Simulation summary

According to r2SCAN meta-GGA, RbCrSe2 [C2/c] has a cell volume (16 atoms) of 503.9 Å³.
At the DFT (PBEsol) level, V2Nb5 [R-3m] shows a cell volume (hexagonal axes, 21 atoms) of 341.6 Å³ and a volume per atom of 16.27 Å³.
According to PBEsol+D3(BJ), In3PAsSb [P3m1, #156] has a cell volume (Z = 1) of 169.0 Å³ and a volume per atom of 28.17 Å³.
According to DFT (PBEsol), MgV4S8 [F-43m, #216] has a cell volume (Z = 4) of 915.7 Å³.
According to r2SCAN meta-GGA, Hf3Pd2Si3 [Cmcm, #63] has a cell volume (Z = 4) of 524.8 Å³ and a volume per atom of 16.40 Å³.
At the HISS level, Ta5Rh2 [I4/mmm, #139] shows a cell volume of 235.9 Å³ and a number of atoms in the cell of 14.
At the r2SCAN meta-GGA level, 2H-CuGaO2 shows a cell volume (8 atoms) of 87.76 Å³.
At the GFN1-xTB (tight binding) level, BAl3As4 [Pm, #6] shows a cell volume of 154.4 Å³ and a number of formula units Z of 1.
According to r2SCAN meta-GGA, V2Mn4BeAl [P4/nmm, #129] has a cell volume of 207.5 Å³, a number of atoms in the cell of 16 and a volume per atom of 12.97 Å³.
According to r2SCAN meta-GGA, ZrWN3 [Cmcm] has a cell volume (Z = 4) of 213.6 Å³.
At the PBE+D3 level, T1-Mo5Si3 shows a cell volume of 447.4 Å³ and a number of atoms in the cell of 32.
According to HSE12, Hf3V3C5N [P4/mmm, #123] (remark: doubtful) has a cell volume (12 atoms) of 130.6 Å³.